NaLiB2O4 (space group P21) | DFT (r2SCAN) | volume of the unit cell 167.8 Å³ | number of atoms in the cell 16
Sc2FeCo (space group P4/mmm) | MACE-MPA-0 (machine-learned potential) | volume of the unit cell 61.50 Å³ | number of atoms in the cell 4
SrMnN (space group Cmcm) | DFT (r2SCAN) | volume of the unit cell (12 atoms) 250.6 Å³
Mn2IrPd (space group C2/m) | DFT-PBEsol | volume of the unit cell (8 atoms) 107.4 Å³
Li5MgSiP (space group P-6m2) | DFT (r2SCAN) | volume of the unit cell (Z = 1) 132.7 Å³ | volume per atom 16.59 Å³
RbSnF3 (space group R3m) | HSE06+D3 | volume of the unit cell (hexagonal axes) 314.7 Å³ | number of atoms in the cell 15
TaNbPd2 (space group P4mm) | DFT-PBEsol | volume of the unit cell 64.58 Å³ | number of formula units Z 1
Ti2NbVSi4 (space group Pmmm) | DFT-PBE | volume of the unit cell 116.4 Å³ | number of formula units Z 1
Sr2Bi2O2S3 (space group C2/m) | DFT (r2SCAN) | volume of the unit cell (Z = 2) 411.8 Å³
Mo4Se3Te5 (space group Cm) | rev-vdW-DF2 | volume of the unit cell 569.5 Å³ | number of formula units Z 2
cubic Li3Bi (space group Fm-3m) | DFT (LDA) | volume of the unit cell 279.5 Å³ | number of atoms in the cell 16
Ba2Mg3O5 (space group Pmmn) | DFT (r2SCAN) | volume of the unit cell 558.8 Å³ | number of atoms in the cell 40
Al3Pt (space group Pm-3m) | DFT-PBEsol | volume of the unit cell (4 atoms) 59.38 Å³
Y4RuNi3 (space group I4/mmm) | SevenNet-l3i5 (machine-learned potential) | volume of the unit cell (Z = 4) 631.6 Å³
LaPd2Pt3 (space group P6/mmm) | revTPSS | volume of the unit cell (6 atoms) 108.8 Å³ | volume per atom 18.14 Å³
Pd2Ni (space group I4/mmm) | MACE-MPA-0 (machine-learned potential) | volume of the unit cell (6 atoms) 84.04 Å³
Th2FeIr5B2 (space group P4/mbm) | DFT (r2SCAN) | volume of the unit cell 310.6 Å³ | number of atoms in the cell 20
W2Mo (space group Fmmm) | EAM (force field) | volume of the unit cell 190.1 Å³ | number of atoms in the cell 12
Sr2PdAl3 (space group P-6m2) | PET-OMat-S (machine-learned potential) | volume of the unit cell (Z = 1) 160.5 Å³
Mg3STe2 (space group Imm2) | DFT (LDA) | volume of the unit cell (12 atoms) 348.9 Å³
HoAgTe2 (space group P-421m) | r2SCAN+rVV10 | volume of the unit cell 230.2 Å³ | number of atoms in the cell 8 | volume per atom 28.78 Å³
HfTi3O8 (space group Cm) | PW91 | volume of the unit cell 307.9 Å³ | number of formula units Z 2
TiSn2SiO8 (space group P-1) | DFT-PBEsol | volume of the unit cell 126.7 Å³ | number of formula units Z 1
Ta3Co8Sn (space group R3m) | DFT-PBEsol | volume of the unit cell (hexagonal axes) 444.4 Å³ | number of atoms in the cell 36